First-principles data

MgZr3N [Pm-3m] was studied in r2SCAN, where its phonon-limited resistivity at 300 K equals 33.0 μΩ cm. Within r2SCAN, Pd3Te2 [Cmcm, no. 63] is found to have a phonon-limited resistivity at 300 K of 38.0 μΩ cm. Within r2SCAN, fcc Pd is found to have a phonon-limited resistivity at 300 K of 9.5 μΩ cm. Experimentally, Pd (Fm-3m) has a resistivity of 11 μΩ cm (293 K). Within r2SCAN, Sr3Al2Si2 [Immm, no. 71] is found to have a phonon-limited resistivity at 300 K of 56.0 μΩ cm.